Ti2CS in P63/mmc by PBEsol -> phonon-limited resistivity at 300 K 14.9 μΩ cm; vs experiment: resistivity 52 μΩ cm (MAX phase, 300 K, residual resistivity ratio 2.3)
RbGdZnSe3 in Cmcm by r2SCAN+rVV10 -> density 5.31 g/cm³, energy above competing phases -3 meV/atom, cohesive energy 4.10 eV/atom
Ti(SCN)2Cl2 in P21/c by r2SCAN+D4 -> volume 20.3 Å³ per atom
TiNiBi in F-43m by r2SCAN+rVV10 -> density 9.52 g/cm³, energy above competing phases 102 meV/atom, cohesive energy 4.36 eV/atom, states at Fermi level 0.74 per eV per atom
SrZnGe in P6$_3$/mmc, no. 194 by r2SCAN+rVV10 -> volume 24.1 Å³ per atom
ScInAlN3 in P3m1, +3% uniaxial strain along [0001] by PBEsol -> bulk modulus 195 GPa
KYPt$_2$As$_2$ in P6$_3$/mmc, no. 194, no spin by r2SCAN -> volume 23.2 Å³ per atom
Mg$_3$PbS$_4$ in Pm$\bar{3}$m, no. 221 by PBE -> density of states within about 0.4 eV of the Fermi level 0.036 states/eV per atom
Sr$_2$NBr in R$\bar{3}$m, no. 166 by PBE -> static dielectric constant 15.8
ordered MgTe$_{0.5}$Se$_{0.5}$ in Cm, no. 8 by PET-OMAD-S (machine-learned potential) -> formation energy -1.01 eV per atom
Ca$_3$IrPt$_2$Cd$_3$ in P$\bar{6}$2m, no. 189 by r2SCAN -> formation energy -0.63 eV per atom
Rh$_2$Pt$_6$B in Fm$\bar{3}$m, no. 225 by PBE -> theoretical band gap 0.00 eV
SrMg$_2$As$_2$ in I4/mmm, no. 139 by PBE -> density 3.84 g/cm³, energy above competing phases 117 meV/atom, cohesive energy 2.96 eV/atom
SrCuSn$_2$ in Cmcm, no. 63 by r2SCAN -> share of sunlight that a flat surface absorbs 45 %, plasmonic quality −ε1/ε2 at 800 nm 0.05, reflectance at 800 nm 54 %, transmittance of daylight through a film 10 nm thick 29 %, contrast of the reflectance between polarisations at 800 nm 22 points, ratio of the second-greatest to the greatest of the three principal plasma energies 0.98
ScRh$_3$O$_6$ in C2/m, no. 12 by r2SCAN -> magnetic moment 0.00 μB per atom
KGaSn$_2$Se$_6$ in P1, no. 1 by r2SCAN+rVV10 -> density 4.58 g/cm³, energy above competing phases 29 meV/atom, cohesive energy 3.40 eV/atom